formula & symmetry & theory & remark & formation energy referenced to the Pm$\bar{3}$m phases of Na$_4$Br$_3$I and Ag$_4$Br$_3$I [meV per atom] \\
\hline
Na2Ag2Br3I & P4/mmm & r2SCAN & doubtful: the cell and its end members may not have kept one structure & 17.64 \\